With r²SCAN+rVV10, we obtain for C₁₅H₁₂N₄O₂ in P1̄ a calculated minimum direct band gap of 2.24 eV.
With HSE, we obtain for Cu1 O24 P6 Sn2 Ti3 in P1 a calculated minimum direct band gap of 3.64 eV and a calculated band gap including spin-orbit coupling of 3.63 eV.
Calculations on ordered Rb₂KSb₀.₅As₀.₅ in P6̄m2 with r²SCAN+rVV10 yield a calculated minimum direct band gap of 0.52 eV and a calculated band gap including spin-orbit coupling of 0.38 eV.
With GW (G0W0@r²SCAN), we obtain for alpha-Hf₂O(PO₄)₂ a calculated minimum direct band gap of 8.26 eV, a Z factor at the valence band edge of 0.79, a QP renormalization factor Z_CBM of 0.83, a calculated band gap including spin-orbit coupling of 8.04 eV and a calculated spin-orbit-corrected direct band-gap energy of 8.24 eV.
Calculations on Na2SO4 in Cmcm with HSE yield a calculated minimum direct band gap of 7.33 eV.
Calculations on CsBO2 in R-3c with HSE yield a calculated minimum direct band gap of 5.51 eV and a calculated band gap including spin-orbit coupling of 5.50 eV.
Calculations on As1 Co1 Mn1 O6 in C2/c with r²SCAN+U yield a calculated minimum direct band gap of 0.85 eV.
With HSE, we obtain for Rb2InBr5 in I4mm a calculated minimum direct band gap of 3.64 eV and a calculated band gap including spin-orbit coupling of 3.43 eV.
With HSE, we obtain for the thallium tin vanadium fluoride TlSn₂VF₈ in P1̄ a calculated minimum direct band gap of 3.29 eV and a calculated band gap including spin-orbit coupling of 3.19 eV.
Calculations on the magnesium cadmium oxide Mg₅CdO₆ in P3̄m1 with HSE yield a calculated minimum direct band gap of 3.64 eV.
Calculations on CsRb2BP2 in C2/c with HSE yield a calculated minimum direct band gap of 2.77 eV and a calculated band gap including spin-orbit coupling of 2.41 eV.
Calculations on the rubidium neodymium tantalum oxide RbNdTa₂O₇ in P4/mmm with HSE (remark: 4f levels left out) yield a calculated minimum direct band gap of 3.96 eV, a calculated band gap including spin-orbit coupling of 3.64 eV and a calculated spin-orbit-corrected direct band-gap energy of 3.87 eV. Measurements on RbNdTa2O7 (phase not stated) find a band gap of 4.54 eV (powder).
With r²SCAN+rVV10, we obtain for the potassium iron selenide K₃FeSe₃ in P2₁/c a calculated minimum direct band gap of 1.50 eV.
With HSE, we obtain for Li4Mn3Fe3Sb2O16 in P1 a calculated minimum direct band gap of 2.42 eV and a calculated band gap including spin-orbit coupling of 2.42 eV.
With HSE, we obtain for Hg2 Ni1 O6 Po1 in R3̄ a calculated minimum direct band gap of 0.40 eV.
Calculations on Mg2CdZnS4 in Pmn21 with HSE yield a calculated minimum direct band gap of 3.60 eV.
With r²SCAN+rVV10, we obtain for I2 Sr2 Te1 in P3̄m1 a calculated minimum direct band gap of 3.60 eV and a calculated band gap including spin-orbit coupling of 2.81 eV.
With r²SCAN, we obtain for RaPt2S4 in P21/m a calculated minimum direct band gap of 1.58 eV and a calculated band gap including spin-orbit coupling of 1.45 eV.
With HSE, we obtain for the lead zirconium oxide PbZrO₃ in Pbam a calculated minimum direct band gap of 3.86 eV.
Calculations on the barium rhodium hydride Ba₃Rh₂H₁₂ in P3̄m1 with HSE yield a calculated minimum direct band gap of 4.31 eV and a calculated band gap including spin-orbit coupling of 4.04 eV.
Calculations on Ge1 Na2 S3 in Aea2 with HSE yield a calculated minimum direct band gap of 3.63 eV.
With HSE, we obtain for Ba2 Mn1 Se2 Te1 in Pnma a calculated minimum direct band gap of 2.21 eV and a calculated band gap including spin-orbit coupling of 2.14 eV.
Calculations on SrCaN2 in C2/m with r²SCAN yield a calculated minimum direct band gap of 0.76 eV.
Calculations on ordered In₀.₅Al₀.₅Se in C2/c with HSE yield a calculated minimum direct band gap of 0.98 eV and a calculated band gap including spin-orbit coupling of 0.56 eV.
With HSE, we obtain for the aluminum sulfide AlS in P6₃/mmc a calculated minimum direct band gap of 3.26 eV.
With HSE, we obtain for Co3 Cu3 O16 Te2 in P1 a calculated minimum direct band gap of 1.52 eV and a calculated band gap including spin-orbit coupling of 1.45 eV.
With HSE, we obtain for MgTeO3 in Pnma a calculated minimum direct band gap of 4.77 eV, a calculated band gap including spin-orbit coupling of 4.61 eV and a calculated spin-orbit-corrected direct band-gap energy of 4.72 eV.
With HSE, we obtain for ordered KSbSe₁.₅S₀.₅ in P1 a calculated minimum direct band gap of 1.94 eV, a calculated band gap including spin-orbit coupling of 1.79 eV and a calculated spin-orbit-corrected direct band-gap energy of 1.85 eV.
With r²SCAN+rVV10, we obtain for As1 Cl3 Sr3 in Pm3̄m a calculated minimum direct band gap of 1.93 eV.
With r²SCAN, we obtain for the iron nitride FeN in F4̄3m a calculated minimum direct band gap of 0.84 eV.
With HSE, we obtain for Sr2Zn2O2TeS in P3m1 a calculated minimum direct band gap of 1.61 eV, a calculated band gap including spin-orbit coupling of 1.30 eV and a calculated spin-orbit-corrected direct band-gap energy of 1.30 eV.
Calculations on beta-K3AlF6 in I4/m with MS2 yield a calculated minimum direct band gap of 7.13 eV.